Simulation summary

Formula	Symmetry	Case	Functional	Surface ionization energy [eV]
lanthanum molybdenum oxide (LaMoO4)	Cmcm	(100)-oriented surface, top layer LaMoO4, then LaMoO4, from the bulk band edges	DFT-HSE06	4.95
In3GaN2As2	Cm	(010) surface, 9.6 Å film	DFT-PBEsol	4.94
lead manganese bromide (PbMnBr4)	P2/m	free-standing 2D crystal, 2 layers	HSE06+D3	7.24
potassium zinc chloride (K2ZnCl4)	Pna21	(010)-oriented surface, top layer K, then 2 Cl, from the bulk band edges	r²SCAN+rVV10	6.65